DFT results

We ran PBE0 on macedonite (O₃PbTi) and found that its cell volume is 67.70 Å³ and its number of atoms in the cell is 5.

When Li₁₃Pd₃ [P4/nmm, tetragonal] is calculated with r2SCAN, the cell volume (32 atoms) is 512.0 Å³.

When GaO₅SrW [C2/c, monoclinic] is calculated with r2SCAN, the cell volume (32 atoms) is 428.0 Å³.

When AsC₂Zr₃ [P6₃/mmc, hexagonal] is calculated with PBEsol, the cell volume is 178.6 Å³, the number of atoms in the cell is 12 and the volume per atom is 14.88 Å³.

We ran MACE-MPA-0 (machine-learned potential) on AgCMnSc₂ [P4/mmm, tetragonal] and found that its cell volume is 79.05 Å³, its number of atoms in the cell is 5 and its volume per atom is 15.81 Å³.

We ran r2SCAN on VCu [Cmmm] and found that its cell volume is 247.2 Å³ and its number of formula units Z is 10.

When NiSc₄ [I4/m, tetragonal] is calculated with r2SCAN, the cell volume is 212.1 Å³, the number of formula units Z is 2 and the volume per atom is 21.21 Å³.

When Ca₆Se₈Zr [Fm3̄m, cubic] is calculated with PET-OMAD-S (machine-learned potential), the cell volume (Z = 4) is 1581 Å³.

We ran LDA on ZnCo2O4 [Fd-3m] and found that its cell volume is 502.3 Å³ and its number of atoms in the cell is 56.

When 4H diamond (C) [P6₃/mmc, hexagonal] is calculated with Tersoff (force field), the cell volume is 45.34 Å³ and the number of atoms in the cell is 8.

When B2 AlNi [Pm3̄m, cubic] is calculated with CHGNet 0.3.0 (machine-learned potential), the cell volume is 24.05 Å³ and the number of formula units Z is 1.

We ran PET-MAD-S 1.6 (machine-learned potential) on CoIn₃ [P4₂/mnm, tetragonal] and found that its cell volume (Z = 4) is 326.8 Å³.

When grattarolaite (Fe₃O₇P) is calculated with PBEsol (remark: not the ground state), the cell volume (hexagonal axes) is 387.9 Å³ and the number of formula units Z is 3.

When Mg5AgIn4 [P4/mmm] is calculated with PET-OMat-S (machine-learned potential), the cell volume (Z = 1) is 224.7 Å³.

When CaPb2Zr3O9 [P4mm] is calculated with MACE-MPA-0+D3(BJ) (machine-learned potential), the cell volume (15 atoms) is 221.6 Å³.

When Al₃GaN₆Sc₂ [C2/m, monoclinic] is calculated with PET-OMat-S (machine-learned potential), the cell volume (24 atoms) is 236.2 Å³ and the volume per atom is 9.843 Å³.

When Gd3Au4Bi4 [P-43m] is calculated with r2SCAN, the cell volume is 314.1 Å³, the number of formula units Z is 1 and the volume per atom is 28.55 Å³.

We ran PBEsol on CoLa₂S₆Ti [P4/mmm, tetragonal] and found that its cell volume (Z = 1) is 188.2 Å³.

We ran r2SCAN on CHfTi [R3m, rhombohedral] and found that its cell volume (hexagonal axes) is 538.6 Å³ and its number of formula units Z is 12.

When Al3SbAs2 [P3m1] is calculated with PBE, the cell volume (6 atoms) is 153.8 Å³.

When CNNaO [Cm, monoclinic] is calculated with r2SCAN, the cell volume (Z = 2) is 108.6 Å³ and the volume per atom is 13.57 Å³.

We ran PBE+D3(BJ) on chalcopyrite ZnGeAs2 [I-42d] and found that its cell volume is 361.1 Å³, its number of atoms in the cell is 16 and its volume per atom is 22.57 Å³.

When ordered CsMg₀.₅Zn₀.₅TlF₄ [Amm2, orthorhombic] is calculated with SevenNet-l3i5+D3(BJ) (machine-learned potential), the cell volume (28 atoms) is 512.2 Å³ and the volume per atom is 18.29 Å³.

When Sb₃Te₆Tl₂ [C2/m, monoclinic] is calculated with r2SCAN+rVV10, the cell volume is 741.2 Å³ and the number of formula units Z is 2.

We ran r2SCAN on Li₃LuRh₄ [Cmmm, orthorhombic] and found that its cell volume is 223.8 Å³, its number of atoms in the cell is 16 and its volume per atom is 13.99 Å³.

When NiTa₃ [Pm3̄n, cubic] is calculated with PET-OMat-S (machine-learned potential), the cell volume (Z = 2) is 131.6 Å³.

When Mo is calculated with PBEsol, the cell volume is 30.69 Å³ and the number of atoms in the cell is 2.

We ran BEEF-vdW on A15 AuZr₃ and found that its cell volume (8 atoms) is 170.0 Å³.

When ErCoC [P42/mmc] is calculated with r2SCAN, the cell volume is 88.50 Å³ and the number of atoms in the cell is 6.

We ran PET-OMAD-S (machine-learned potential) on C₂HfNb [R3̄m, rhombohedral] and found that its cell volume (hexagonal axes, Z = 3) is 138.7 Å³.

When CuAu-ordered CuGaSe₂ is calculated with PBEsol, the cell volume is 85.92 Å³ and the number of atoms in the cell is 4.

We ran PBEsol on RbTiOSe [Pmm2] and found that its cell volume is 98.69 Å³ and its number of formula units Z is 1.